{"compound": "helvite (Be3Mn4O12SSi3)", "method": "HSE06+D3", "remark": "D3 may have made this false; in its own antiferromagnetic order", "magnetic moment [μB per atom]": 0.0}
{"compound": "BrCrHoO4", "space_group": "C2/m, no. 12", "method": "HSE06", "remark": "4f levels left out", "calculated band gap [eV]": 1.2}